Task: estimate the r2SCAN result for ErPdAs (Pnma).
Answer: volume of the unit cell (12 atoms) 224.5 Å³

Q: What does r2SCAN+rVV10 give for CsEuS$_2$ (P6$_3$/mmc)?
A: The cell volume (8 atoms) is 242.0 Å³.

Task: estimate the r2SCAN result for InAl$_2$AsSb$_2$ (Cm).
Answer: unit-cell volume 346.1 Å³ and number of atoms in the cell 12

Task: estimate the r2SCAN+rVV10 result for Nb$_2$MoO$_6$ (C2).
Answer: volume of the conventional unit cell 612.4 Å³ and number of formula units Z 6

Task: estimate the r2SCAN result for Cu2MoO3 (P21).
Answer: cell volume 614.9 Å³ and number of atoms in the cell 48

Task: estimate the r2SCAN result for NbMo (Imm2).
Answer: unit cell volume 267.1 Å³ and number of atoms in the cell 16

Q: What does SevenNet-0 (machine-learned potential) give for AgCu$_5$Zn$_4$ (P4/mmm)?
A: The cell volume V (10 atoms) is 133.7 Å³.

Task: estimate the r2SCAN result for Al$_3$GaPAsSb$_2$ (Amm2).
Answer: conventional cell volume 404.5 Å³, number of formula units Z 2 and volume per atom 25.28 Å³

Task: estimate the GFN1-xTB (tight binding) result for Al7P2As3Sb2 (R3m).
Answer: conventional cell volume (hexagonal axes, Z = 3) 942.7 Å³

Q: What does SevenNet-0 (machine-learned potential) give for Ba$_2$Mg$_3$Ge (R-3m)?
A: The volume of the conventional unit cell (hexagonal axes) is 540.1 Å³ and the number of atoms in the cell is 18.

Q: What does SevenNet-0+D3(BJ) (machine-learned potential) give for CaCdZnTe$_3$ (P3m1)?
A: The unit cell volume (6 atoms) is 210.0 Å³ and the volume per atom is 34.99 Å³.

Task: estimate the MACE-MPA-0 (machine-learned potential) result for Tl$_2$SCl$_4$IBr (I4mm).
Answer: volume of the conventional unit cell 576.6 Å³ and number of atoms in the cell 18

Task: estimate the r2SCAN result for ScAuGe (P6$_3$mc).
Answer: conventional cell volume 111.9 Å³ and number of formula units Z 2

Task: estimate the B3LYP result for tetragonal trinickel phosphide.
Answer: volume of the unit cell 354.6 Å³ and number of formula units Z 8

Task: estimate the r2SCAN result for Sr$_3$NiPt$_5$ (Imma).
Answer: cell volume V (Z = 4) 696.6 Å³

Task: estimate the SevenNet-0 (machine-learned potential) result for BaIrGa2 (Cmmm).
Answer: cell volume (Z = 4) 384.2 Å³ and volume per atom 24.01 Å³

Q: What does HSE06 give for Sr$_2$ScBiO$_6$ (Fm-3m)?
A: The volume of the unit cell is 558.6 Å³ and the number of formula units Z is 4.

Task: estimate the HSE06 result for Tl$_4$CdI$_6$ (P4/mnc).
Answer: unit-cell volume (Z = 2) 885.9 Å³

Q: What does PET-OMat-S (machine-learned potential) give for beta1-NiZn (P4/mmm)?
A: The volume of the unit cell (Z = 1) is 24.03 Å³.

Q: What does r2SCAN give for YPtZn (Pnma)?
A: The conventional cell volume is 232.4 Å³, the number of atoms in the cell is 12 and the volume per atom is 19.37 Å³.

Q: What does CHGNet 0.3.0 (machine-learned potential) give for ZB indium monophosphide?
A: The conventional cell volume is 211.4 Å³ and the number of formula units Z is 4.

Task: estimate the PBE result for Th3MnAl3Ge2 (P-62m).
Answer: cell volume V 192.2 Å³ and number of formula units Z 1

Task: estimate the PBE result for ordered Sc$_{0.75}$In$_{0.25}$N (R-3m).
Answer: unit cell volume (hexagonal axes, 24 atoms) 284.5 Å³

Task: estimate the CHGNet 0.3.0 (machine-learned potential) result for CsCl-type RuSi (Pm-3m).
Answer: volume of the conventional unit cell 25.35 Å³ and number of formula units Z 1

Q: What does WC give for TiNiFe2Ir2Al2 (P-4m2) (remark: not the ground state)?
A: The unit cell volume (8 atoms) is 101.5 Å³ and the volume per atom is 12.69 Å³.

Task: estimate the r2SCAN result for CdHgZnTe3 (Cm).
Answer: cell volume V (12 atoms) 395.1 Å³

Q: What does r2SCAN give for Sr$_2$Pa$_2$O$_7$ (P2$_1$)?
A: The conventional cell volume (44 atoms) is 745.4 Å³ and the volume per atom is 16.94 Å³.

Q: What does HSE06 give for LiNa2AsS4 (I-42m)?
A: The cell volume V (Z = 2) is 364.6 Å³.

Task: estimate the PET-OMat-S (machine-learned potential) result for HfTiMnPt (P4mm).
Answer: cell volume (4 atoms) 63.14 Å³

Q: What does r2SCAN give for LiGdOSe (P4/nmm)?
A: The cell volume (Z = 2) is 138.6 Å³ and the volume per atom is 17.32 Å³.

Task: estimate the r2SCAN+rVV10 result for Hg4ZrCl5 (Cmmm).
Answer: cell volume (Z = 2) 587.6 Å³

Q: What does vdW-DF-cx give for NbNi$_2$Zn (P4/mmm)?
A: The unit-cell volume (4 atoms) is 50.98 Å³.